Q: What does r²SCAN+D3(BJ) give for a sheet of CdPSe3 (R-3) (1 layer) (remark: doubtful)?
A: The cleavage energy is 0.3 J/m2.

Task: estimate the PBE+D3(BJ) result for a free-standing 2D crystal of BiSbSe$_{2}$Te (R$\bar{3}$m, No. 166) (1-layer-thick film).
Answer: cleavage energy 0.4 J/m2

Q: What does PBE+D3(BJ) give for a free-standing 2D crystal of BiSbTe$_{3}$ (R3m, No. 160) (2-layer stack)?
A: The cleavage energy is 0.5 J/m2.

Q: What does PBE+D3(BJ) give for a free-standing 2D crystal of NbSSe (P$\bar{3}$m1, No. 164) (4-layer stack)?
A: The cleavage energy is 0.6 J/m2.

Task: estimate the SevenNet-l3i5+D3(BJ) (machine-learned potential) result for a free-standing 2D crystal of OSb$_{2}$Te$_{2}$ (C2/m, No. 12) (1-layer-thick film).
Answer: cleavage energy 0.5 J/m2

Q: What does r²SCAN+D3(BJ) give for a sheet of CaH2O2 (P-3m1) (3 layers)?
A: The cleavage energy is 0.5 J/m2.

Q: What does LDA give for a free-standing 2D crystal of boron phosphide (BP) (P$\bar{6}$m2, No. 187) (2-layer stack)?
A: The cleavage energy is 0.2 J/m2.

Q: What does PBE+D3(BJ) give for a free-standing 2D crystal of ReSTe (R3m, No. 160) (2-layer stack)?
A: The cleavage energy is 0.7 J/m2.

Q: What does LDA give for a sheet of GeSb2Se4 (R3m) (2 layers)?
A: The cleavage energy is 0.5 J/m2.

Q: What does PBE+D3(BJ) give for a free-standing 2D crystal of ordered GaSe$_{0.5}$S$_{0.5}$ (Cm, No. 8) (1-layer-thick film)?
A: The cleavage energy is 0.3 J/m2.

Q: What does PBE+D3 give for a sheet of CuSnO2 (P4mm) (1 layer)?
A: The cleavage energy is 0.4 J/m2.

Task: estimate the PET-MAD-S 1.6+D3(BJ) (machine-learned potential) result for a free-standing 2D crystal of Hf$_{2}$Se$_{6}$Zr (C2/m, No. 12) (2-layer stack).
Answer: cleavage energy 0.3 J/m2

Task: estimate the rev-vdW-DF2 result for a free-standing 2D crystal of ordered Sn$_{0.5}$Ge$_{0.5}$S (Pmc2$_{1}$, No. 26) (3-layer stack).
Answer: cleavage energy 0.6 J/m2

Q: What does rev-vdW-DF2 give for a free-standing 2D crystal of tungstenite (tungsten disulfide) (P6$_{3}$/mmc, No. 194) (3-layer stack)?
A: The cleavage energy is 0.4 J/m2.

Task: estimate the PBE+D3(BJ) result for a sheet of TlGaTeS (R3m) (2 layers).
Answer: cleavage energy 0.3 J/m2

Q: What does LDA give for a free-standing 2D crystal of ordered In$_{0.5}$Ga$_{0.5}$S (R3m, No. 160) (2-layer stack)?
A: The cleavage energy is 0.2 J/m2.